When monoclinic CaLa5P6 (space group C2/m) is calculated with r2SCAN+rVV10, the bare conduction-electron plasma energy E_p is 2.40 eV, the lowest principal unscreened plasma frequency is 2.31 eV, the lowest plasmon energy ħω_pl is 10.54 eV, the percentage of solar radiation absorbed by an opaque slab is 69 %, the visible light transmittance of a 10 nm film is 54 % and the hyperbolic bandwidth is 0.00 eV.
We ran PBEsol + spin-orbit coupling on Ni2SbTe2 (space group P63/mmc) and found that its Drude plasma frequency in the a direction is 4.2 eV and its c-axis plasma frequency is 3.0 eV.
We ran PBEsol+DMFT on Zr2V2SSe7 (space group P3m1) and found that its maximum dynamically screened moment of a d shell in the paramagnetic state is 0.726 μB, its maximum equal-time d-shell moment is 1.911 μB and its quasiparticle mass enhancement factor m*/m_b is 1.709.
We ran HSE06 on tetragonal FeAu4PdSb (space group P4/mmm) (remark: not the ground state) and found that its calculated band gap is 0.00 eV.
When Ga2TeSeS (space group Cc) is calculated with r2SCAN+rVV10, the avg. Bader vol. (Ga) is 15.0 Å3, the avg. Bader vol. (Te) is 36.3 Å3, the avg. Bader vol. (Se) is 33.4 Å3 and the avg. Bader vol. (S) is 28.7 Å3.
We ran r²SCAN on orthorhombic Sc2ZrN2 (space group Immm) and found that its N(E_F) is 0.51 per eV per atom.
When neutral Sb on the P site (SbP) (site 1 of 4) in monoclinic Ga6P4AsSb (space group Pm) (24-atom supercell) is calculated with vdW-DF-C09, the calculated width of the largest electronic gap close to E_F is 0.376 eV and the calculated energy gap between occupied and unoccupied states is 0.376 eV.
We ran r²SCAN on MgMnMo2N4 (space group P2/c) (at 300 K) and found that its κ-weighted median phonon group velocity for transport along the least conductive direction is 3.8 km s⁻¹ and its median phonon lifetime (heat-carrying modes, minimum-κ direction) is 8.8 ps.